First-principles data

* BaBi2O6 [P-31m]: r2SCAN stiffness coefficient c11 161 GPa, stiffness coefficient c12 87.0 GPa, stiffness coefficient c13 44.4 GPa, stiffness coefficient c33 81.6 GPa, stiffness coefficient c44 29.9 GPa, stiffness coefficient c15 12.4 GPa